Cs3ZnGaO4 (space group P212121) by r²SCAN => formation energy -1.72 eV per atom
Al₂AsP (space group P4̄m2, tetragonal), (1+1) SL by PW91 => volume 22.1 Å³ per atom
LaCI (space group C2/m, monoclinic) by HSE06+D3 => density 5.74 g/cm³
K₃RhH₆F₁₂ (space group R3̄, rhombohedral) by the Bethe-Salpeter equation (on r2SCAN's bands) => binding energy of the lowest singlet exciton by the Bethe-Salpeter equation 5.144 eV, separation of the lowest singlet from the first that isn't dark 4178 meV, height of the lowest singlet exciton above the lowest triplet 607.4 meV